Computed values

## potassium sodium aluminum telluride KNaAl₂Te₄ (P4/mcc, tetragonal)
r²SCAN+rVV10 results
average volume per atom: 30.1 Å^3/atom